| formula | space group | system | theory | remark | result |
|---|---|---|---|---|---|
| Ba1 P2 Si2 | P4_2mc | Se_P | HSE06 | - | ε(+/0) − E_v 1.30 eV; E_c − ε(+/0) 0.04 eV; ε(0/-) − E_v 1.31 eV; E_c − ε(0/-) 0.03 eV |
| Al2 Ca3 P4 | C2/c | Li_Ca, 8f site at (0.12, 0.37, 0.97) | HSE06 | - | ε(0/-) − E_v 0.02 eV; E_c − ε(0/-) 1.91 eV |
| 4H-carborundum | - | N_i–As_Si | HSE06 | - | ε(2+/+) − E_v 0.26 eV; E_c − ε(2+/+) 2.88 eV; ε(+/0) − E_v 1.65 eV; E_c − ε(+/0) 1.49 eV |
| h-boron nitride | - | Al_i | DD-RSH-CAM | - | ε(3+/+) − E_v 2.27 eV; E_c − ε(3+/+) 4.47 eV; ε(+/0) − E_v 4.77 eV; E_c − ε(+/0) 1.97 eV; ε(0/-) − E_v 5.61 eV; E_c − ε(0/-) 1.13 eV |
| Ge1 In2 S4 | Pnma | H_i | r2SCAN with HSE06 band edges | - | ε(+/-) − E_v 1.08 eV; E_c − ε(+/-) 0.21 eV |
| β-zirconium nitride bromide | - | N_Br | HSE06 | - | ε(2+/+) − E_v 0.57 eV; E_c − ε(2+/+) 1.79 eV |
| gallium mononitride (GaN) | - | V_Ga–As_N | HSE06 | As_N–v_Ga can rearrange into a lower defect | ε(-/2-) − E_v 2.51 eV; E_c − ε(-/2-) 0.69 eV; ε(2-/3-) − E_v 3.02 eV; E_c − ε(2-/3-) 0.18 eV |
| Cd3ZnSe4 | P-43m | F on Se's site | r2SCAN+rVV10 with HSE06 band edges | - | ε(+/-) − E_v 1.48 eV; E_c − ε(+/-) 0.22 eV |
| alpha-SrSiO3 | C2/c | F on O's site, site 8f at 0.22 0.41 0.38 | HSE06 | - | ε(+/-) − E_v 5.02 eV; E_c − ε(+/-) 1.40 eV |
| amorphous tantalum-oxygen (28.6 at.% Ta and 71.4 at.% O) | - | Sb_Ta, mean of the individual site values | HSE06 | this method failed its lab check; a learned potential made the glass | ε(+/0) − E_v 0.83 eV; E_c − ε(+/0) 4.05 eV; ε(0/-) − E_v 3.82 eV; E_c − ε(0/-) 1.07 eV; ε(-/2-) − E_v 2.53 eV; E_c − ε(-/2-) 2.35 eV |
| MgCd3Te4 | I-42m | Mg vacancy | r2SCAN+rVV10 with HSE06 band edges | further charges may be stable | ε(2+/0) − E_v 0.18 eV; E_c − ε(2+/0) 1.83 eV; ε(-/2-) − E_v 0.89 eV; E_c − ε(-/2-) 1.12 eV |
| CoPSe | Pbca | Se vacancy | r2SCAN with HSE06 band edges | - | ε(2+/+) − E_v 0.51 eV; E_c − ε(2+/+) 0.96 eV; ε(+/0) − E_v 0.64 eV; E_c − ε(+/0) 0.83 eV |
| Cd1 K2 O2 | Pbcn | K_Cd | DD-RSH-CAM | further charges may be stable | ε(0/-) − E_v 1.97 eV; E_c − ε(0/-) 2.36 eV |
| scandium oxysulphide (Sc2O2S) | P6_3/mmc | H_i | HSE06 | - | ε(+/-) − E_v 1.85 eV; E_c − ε(+/-) 1.33 eV |
| monoclinic hafnium(IV) oxide | - | Ti_Hf–In_Hf | PBE0 | - | ε(0/-) − E_v 0.98 eV; ε(-/2-) − E_v 4.43 eV; ε(2-/3-) − E_v 5.89 eV |
| Ca1 Ge2 Mg1 O6 | C2/c | V_Ca | HSE06 | further charges may be stable | ε(3+/2+) − E_v 0.40 eV; E_c − ε(3+/2+) 4.78 eV; ε(2+/+) − E_v 0.55 eV; E_c − ε(2+/+) 4.63 eV; ε(+/-) − E_v 1.19 eV; E_c − ε(+/-) 3.98 eV |
| ordered AgIn0.5Al0.5Se2 | I-4 | Mg_In | r2SCAN+rVV10 with HSE06 band edges | - | ε(0/-) − E_v 0.09 eV; E_c − ε(0/-) 1.52 eV |
| antipolar orthorhombic zirconium(IV) oxide | - | Zr_i | HSE06 | further charges may be stable | ε(5+/4+) − E_v 0.41 eV; E_c − ε(5+/4+) 4.96 eV; ε(4+/3+) − E_v 3.50 eV; E_c − ε(4+/3+) 1.88 eV; ε(3+/2+) − E_v 3.79 eV; E_c − ε(3+/2+) 1.59 eV |
| orthorhombic distrontium silicide | - | P_Si | HSE06 | further charges may be stable | ε(+/0) − E_v 0.82 eV; E_c − ε(+/0) 0.00 eV |
| luzonite-type In0.25Ga0.75P | P-43m | V_P | r2SCAN with HSE06 band edges | - | ε(-/2-) − E_v 1.58 eV; E_c − ε(-/2-) 0.47 eV; ε(2-/3-) − E_v 1.69 eV; E_c − ε(2-/3-) 0.35 eV |
| LaCuTeS | P21/c | F on Te's site | r2SCAN with HSE06 band edges | - | ε(+/0) − E_v 1.05 eV; E_c − ε(+/0) 0.01 eV |
| Au3 Sb4 Y3 | I-43d | Zr_Y | DD-RSH-CAM | further charges may be stable | ε(+/0) − E_v 0.77 eV; E_c − ε(+/0) 0.00 eV |
| tetraboron carbide (B4C) | Cm | O_C, Wyckoff position 2a (0.57, 0, 0.92) | HSE06 | - | ε(2+/0) − E_v 0.14 eV; E_c − ε(2+/0) 3.65 eV |
| 2H-molybdenum(IV) selenide | - | V_Se | r2SCAN+rVV10 with HSE06 band edges | The perfect crystal gains by a distortion that a defect or a carrier set off in another calculation, so it is probably unstable at 0 K, and these numbers are for the undistorted form | ε(0/-) − E_v 0.99 eV; E_c − ε(0/-) 0.48 eV |
| CsNiCl3-type cesium cadmium tribromide | - | Se_Br | HSE06 | - | ε(3+/+) − E_v 0.48 eV; E_c − ε(3+/+) 3.64 eV; ε(+/0) − E_v 1.61 eV; E_c − ε(+/0) 2.51 eV; ε(0/-) − E_v 1.72 eV; E_c − ε(0/-) 2.40 eV |
| Hf1 S3 Sn1 | Pnma | N_S, on the 4c site with fractional coordinates (0.01, 0.25, 0.89) | r2SCAN+rVV10 with HSE06 band edges | - | ε(0/-) − E_v 0.02 eV; E_c − ε(0/-) 1.65 eV |
| SrNb2O6 | P21/c | Li on Sr's site | DD-RSH-CAM | - | ε(3+/2+) − E_v 1.68 eV; E_c − ε(3+/2+) 3.94 eV; ε(0/-) − E_v 2.14 eV; E_c − ε(0/-) 3.48 eV |
| Li8TaNb7O24 | R3 | Li on Ta's site | r2SCAN with HSE06 band edges | - | ε(+/0) − E_v 1.65 eV; E_c − ε(+/0) 3.38 eV; ε(0/-) − E_v 1.78 eV; E_c − ε(0/-) 3.26 eV |
| α-trisilicon tetranitride | - | In_Si, on the 6c site with fractional coordinates (0.08, 0.51, 0) | r2SCAN with HSE06 band edges | further charges may be stable | ε(0/-) − E_v 1.00 eV; E_c − ε(0/-) 5.13 eV |
| α-Zn2V2O7 | C2/c | Mn on Zn's site | r2SCAN with HSE06 band edges | - | ε(2+/+) − E_v 0.98 eV; E_c − ε(2+/+) 3.05 eV; ε(+/0) − E_v 2.34 eV; E_c − ε(+/0) 1.69 eV |
| Ca2 Ge7 O16 | P-4b2 | Ge_i | HSE06 | further charges may be stable | ε(4+/2+) − E_v 2.01 eV; E_c − ε(4+/2+) 3.09 eV; ε(2+/0) − E_v 3.70 eV; E_c − ε(2+/0) 1.41 eV |
| Bi2Te2O5(TeO3)2 | P21/c | interstitial Bi | DD-RSH-CAM | - | ε(5+/4+) − E_v 1.03 eV; E_c − ε(5+/4+) 3.80 eV; ε(4+/3+) − E_v 1.55 eV; E_c − ε(4+/3+) 3.28 eV; ε(3+/-) − E_v 2.88 eV; E_c − ε(3+/-) 1.95 eV |